Simulation summary

Compound & Symmetry & Method & Result \\
\hline
MoPd8 & I4/mmm, #139 & DFT-r2SCAN & volume of the conventional unit cell (Z = 2) 268.6 Å³ \\
AlInO3 & P63/mmc, #194 & DFT-r2SCAN & volume of the conventional unit cell 108.7 Å³; number of atoms in the cell 10 \\
AgInSe2 & R-3m & DFT-PBEsol & volume of the conventional unit cell (hexagonal axes, Z = 3) 259.9 Å³ \\
La2YbSb4 & P-4m2 & DFT-r2SCAN & volume of the conventional unit cell 232.1 Å³; number of formula units Z 1 \\